[r²SCAN+rVV10] MnGeS3 (P21): volume of the unit cell (20 atoms) = 449.8 Å³, volume per atom = 22.49 Å³
[r²SCAN] Sr2YbIn2H2 (I4/mmm): volume of the unit cell = 341.5 Å³, number of formula units Z = 2, volume per atom = 24.39 Å³
[r²SCAN] GeMo3C3Sn (Amm2): volume of the unit cell = 252.1 Å³, number of atoms in the cell = 16
[r²SCAN+SOC] HfZrO4 (P-4m2): volume of the unit cell = 67.15 Å³, number of atoms in the cell = 6